* Rh2Ca5 (space group C2/c): r2SCAN ⟨V_Bader⟩(Ca) 18.0 Å³, ⟨V_Bader⟩(Rh) 53.2 Å³
* C9H5AsS2 (space group P21/c): r2SCAN+rVV10 minimum C–H interatomic distance 1.08 Å, smallest carbon–carbon separation d_min 1.35 Å, minimum C–S interatomic distance 1.73 Å, minimum C–As interatomic distance 1.86 Å